DFT results

At the HSE06 level, SrMgGe$_2$O$_6$ (R3) shows a magnetic moment of 0.00 μB per formula unit.
At the r2SCAN level, FeAs (P6$_3$/mmc) shows a M$_{tot}$ of 0.00 μB per formula unit.
At the r2SCAN+rVV10 level, K3Au3Bi2 (C2/m) shows a net magnetic moment of 0.00 μB per formula unit.
According to PBE, Li$_2$FeTe$_2$ (P$\bar{4}$m2) (remark: not the ground state) has a magnetic moment per formula unit of 4.00 μB.
At the r2SCAN level, AlMo4N5 (Cm) shows a total magnetic moment of 0.03 μB/formula unit.
According to r2SCAN, Ti$_5$NbC$_6$ (C2/m) has a total spin moment per formula unit of 0.00 μB.
According to r2SCAN+rVV10, antifluorite Cu$_2$Te has a magnetic moment per formula unit of 0.00 μB.
According to PBE0, NbBe$_2$H$_9$ (P1) has a magnetic moment of 0.00 μB per formula unit.
According to r2SCAN, V15TlS2 (I4/mmm) (remark: the magnetic order is undecided) has a magnetic moment of 0.38 μB/formula unit.
At the r2SCAN level, Hf2InC MAX phase (P63/mmc) shows a M$_{tot}$ per f.u. of 0.00 μ_B.
According to HISS, Fe5Co (P-1) has a magnetic moment of 16.04 μB per formula unit.
According to r2SCAN, DyH$_3$ (P6$_3$/mmc) (remark: another spin order may be lower) has a magnetic moment per formula unit of 4.87 μB.
According to PBEsol, CaIn$_2$Te (I4/mmm) has a total magnetic moment of 0.00 μB/formula unit.
According to LDA, MnPd (P4/mmm) (remark: not the ground state) has a magnetic moment of 4.21 μB per formula unit.
At the PBEsol level, L21 FeCo$_2$Ge shows a total spin moment of 5.41 μB/formula unit.
According to r2SCAN, NaYO$_2$ (R$\bar{3}$m) has a total spin moment of 0.00 μB per formula unit.
According to r2SCAN, CaLaAs2 (P63/mmc) has a net moment of 0.00 μB/formula unit.
According to r2SCAN, Ti$_3$TaC$_3$Sb$_2$ (P2$_1$/m) has a total magnetic moment per formula unit of 0.00 μB.
According to r2SCAN, WIr$_2$ (Cmcm) has a net moment of 0.00 μB/formula unit.
According to PBEsol, MoCr$_7$ (R$\bar{3}$m) has a net magnetic moment of 0.00 μB per formula unit.
According to PBEsol, Sr$_2$ZrRuO$_6$ (I4/m) (remark: another spin order may be lower) has a net moment of 2.0 μB/formula unit.
According to r2SCAN+rVV10, MgBrF (Cm) has a magnetic moment of 0.00 μB per formula unit.
At the r2SCAN level, AlSnF$_7$ (P3$_1$21) shows a magnetic moment of 0.00 μB per formula unit.
According to PBE+U, NaV$_2$F$_6$ (P4/n) has a total spin moment per formula unit of 5.00 μB.
According to r2SCAN+rVV10, La$_6$InAl (P4/mmm) has a total magnetic moment per formula unit of 0.00 μB.
According to PBEsol, ZrMoTc2 (Fm-3m) has a magnetic moment per formula unit of 0.00 μB.
At the r2SCAN+rVV10 level, LiZnSnSbO$_6$ (Pnn2) shows a net magnetic moment of 0.00 μB per formula unit.
According to LDA, WMn (Cmm2) (remark: another spin order may be lower) has a net moment per formula unit of 1.10 μB.
At the r2SCAN+U+rVV10 level, SmVO3 (Pnma) (remark: 4f moments left out) shows a net moment per formula unit of 0.00 μB.
At the r2SCAN level, Mn2RuSn (F-43m) (remark: other calculations of this phase find no net moment) shows a net magnetic moment of 7.74 μB per formula unit.
At the r2SCAN level, NaBa$_3$O$_2$ (P2$_1$/m) shows a M$_{tot}$ of 0.00 μB per formula unit.
According to r2SCAN, Sr$_2$CaV$_2$O$_6$ (Imm2) (remark: another spin order may be lower) has a M$_{tot}$ per f.u. of 4.00 μ_B.